First-principles data

In$_2$GeTe (I$\bar{4}$2d, #122) by r2SCAN+rVV10 => volume of the unit cell 515.0 Å³, number of atoms in the cell 16
KNaRhH$_5$ (Amm2, #38) by r²SCAN => volume of the unit cell (32 atoms) 421.1 Å³